compound & system & theory & E_vac − EF [eV] \\
\hline
Zr₄CSb₂As & (11-20) slab, about 7 Å thick & LDA & 3.97 \\